Computed values

We ran PET-MAD-S 1.6+D3(BJ) (machine-learned potential) on ordered Al$_{0.625}$In$_{0.125}$Ga$_{0.25}$Te$_{0.5}$Se$_{0.5}$ (Pm) and found that its unit cell volume is 450.8 Å³ and its number of atoms in the cell is 16.
When WReO$_6$ (P4/mmm) is calculated with DFT-PBEsol, the cell volume V is 108.6 Å³, the number of formula units Z is 1 and the volume per atom is 13.58 Å³.
When yttrium oxytelluride (Y$_2$O$_2$Te) (I4/mmm) is calculated with DFT-HSE06, the unit-cell volume (10 atoms) is 190.4 Å³ and the volume per atom is 19.04 Å³.
When LaCuS2 (P21/c) is calculated with SevenNet-0 (machine-learned potential), the volume of the unit cell (16 atoms) is 332.9 Å³.
We ran r2SCAN+rVV10 on quadruple perovskite PbHg$_3$Ti$_4$O$_{12}$ (Im$\bar{3}$) and found that its volume of the conventional unit cell is 458.4 Å³ and its number of formula units Z is 2.
We ran DFT-PBEsol on fluorite-type PtGa$_2$ and found that its unit cell volume is 207.7 Å³ and its number of atoms in the cell is 12.
When ScAlMo$_2$Sb$_2$O$_{12}$ (Cmmm) is calculated with r2SCAN+rVV10, the volume of the unit cell is 394.2 Å³ and the number of formula units Z is 2.
When AlB2-type magnesium diboride is calculated with DFT-PBEsol, the unit-cell volume (3 atoms) is 28.47 Å³ and the volume per atom is 9.490 Å³.